First-principles data

Calculations on Sc₃CoZn (Fmmm) with r2SCAN meta-GGA yield a density of states at the Fermi level of 0.56 per eV per atom.